Q: What does r2SCAN give for Zr3Ti3SiAs2 [P-62m]?
A: The quadrupole coupling size (As) is 4.68 MHz and the highest NQR line (As) is 2.34 MHz.

Task: estimate the r²SCAN+rVV10 result for Ag2CdSnS4 [Pc].
Answer: energy above hull 6 meV/atom, cohesive energy 3.37 eV/atom, density 4.93 g/cm³ and formation energy with spin-orbit coupling -0.438 eV/atom
Experiment gives Ag2CdSnS4 (orthorhombic, Cmc21) a density of 4.9521 g/cm³ (X-ray density). Experiment gives Ag2CdSnS4 (phase not stated) a formation enthalpy of -383.3 kJ/mol (298 K).

Q: What does r2SCAN give for Ba2LuPO6 [Fm-3m] (+0.8% biaxial strain in the (001) plane)?
A: The lowest optical phonon at the zone centre (negative if imaginary) is 136.9 cm⁻¹, the mean electronic relative permittivity is 4.160, the long-wavelength refractive index (mean over directions) is 2.039 and the birefringence (extraordinary less ordinary index) is -0.002.

Task: estimate the r²SCAN shifted to the HSE06 gap with spin–orbit coupling result for Cs5TlF6 [C2/m].
Answer: refractive index at long wavelengths 1.60, electronic permittivity 2.57, refractive index at 589 nm 1.62, birefringence at long wavelengths 0.001, birefringence at 589 nm 0.001 and Abbe number 45

Q: What does r²SCAN+SOC give for Sc3C2 [R-3c]?
A: The density of states within about 0.4 eV of the Fermi level is 0.630 states/eV per atom.

Task: estimate the HSE06 result for Li2PbZnO4 [P2/m].
Answer: calculated band gap 2.6 eV

Q: What does r²SCAN+rVV10 give for NaAgS5 [P2/c]?
A: The electron mass (at 5° from the normal to the ab plane) is 0.36 m_e, the electron mass (along b) is 0.84 m_e and the electron mass (at 5° from a) is 1.4 m_e.

Task: estimate the PBEsol result for CaCrIrGe2 [I-4m2].
Answer: volume 18 Å³/atom